DFT results

EuIn4 [C2/m, no. 12] by r²SCAN → density 7.30 g/cm³
Ba2In3Si [Amm2, no. 38] by r²SCAN (remark: doubtful: two programs disagree under PBEsol) → density 5.336 g/cm³
Cr5B [I-4m2, no. 119] by r²SCAN → density 6.63 g/cm³, energy above competing phases 9 meV/atom, cohesive energy 4.07 eV/atom, states at Fermi level 0.27 per eV per atom
V5Se4 [C2/m, no. 12] by r²SCAN → density 5.73 g/cm³, energy above competing phases 63 meV/atom, cohesive energy 4.60 eV/atom, states at Fermi level 0.02 per eV per atom